DFT results

At the r²SCAN level, ScCoGe (space group No. 189) shows an E_above_hull of 21 meV atom⁻¹, a density of states at the Fermi energy of 0.26 per eV per atom, a bare linear specific-heat coefficient γb of 1.86 mJ/(mol K²) and a volumetric mass density of 6.26 g/cc.

According to r²SCAN, ScZr2Pd2 (space group No. 127) has an E_above_hull of 87 meV atom⁻¹, a cohesion energy of 5.29 eV/atom, a density of states at the Fermi energy of 0.90 per eV per atom, a bare linear specific-heat coefficient γb of 10.55 mJ/(mol K²) and a volumetric mass density of 7.38 g/cc.